Simulation summary

Cu3Ga3Te4Se2 (space group C2) by r2SCAN+rVV10 -> volume of the unit cell 1205 Å³, number of formula units Z 4
Al2PBi (space group I-42d) by PBEsol -> volume of the unit cell (Z = 4) 406.4 Å³, volume per atom 25.40 Å³
Zr2OF5 (space group I4/mmm) by PBEsol -> conventional cell volume 279.2 Å³, number of atoms in the cell 16
Cs3InO3 (space group P21/c) by r2SCAN+rVV10 -> volume of the unit cell (Z = 4) 686.8 Å³
SnI2 (space group Pnma) by r2SCAN+rVV10 -> volume of the conventional unit cell (12 atoms) 498.2 Å³
Sc2Cu2Al (space group P4/mbm) by PET-MAD-S 1.6 (machine-learned potential) -> unit cell volume 170.5 Å³, number of atoms in the cell 10
WMoC2 (space group Amm2) by PBEsol -> cell volume 163.6 Å³, number of formula units Z 4
rock-salt RbH (space group Fm-3m) by PET-OMATPES (a learned potential that was trained on r2SCAN), at its own relaxed structure and not DFT's -> unit cell volume 216.2 Å³, number of formula units Z 4, volume per atom 27.02 Å³
Sc3In (space group Pm-3m) by LAK -> unit cell volume (Z = 1) 97.14 Å³
TaNbAuN (space group Cmcm) by r2SCAN -> unit-cell volume 226.7 Å³, number of formula units Z 4
WTaAl6 (space group C2/m) by PBEsol -> unit-cell volume 243.7 Å³, number of formula units Z 2
VPt4Si5 (space group P3m1) by PBEsol -> volume of the conventional unit cell 159.4 Å³, number of formula units Z 1